Simulation summary

According to HSE06 + SOC, holes in ZrPbO₃ (#99) has a Seebeck coefficient at 900 K and a carrier concentration of 1e+18 cm⁻³ of 647 μV/K, a Seebeck coefficient at 900 K and a carrier concentration of 1e+19 cm⁻³ of 449 μV/K, a Seebeck coefficient at 900 K and a carrier concentration of 1e+20 cm⁻³ of 257 μV/K and a Seebeck coefficient at 900 K and a carrier concentration of 1e+21 cm⁻³ of 108 μV/K.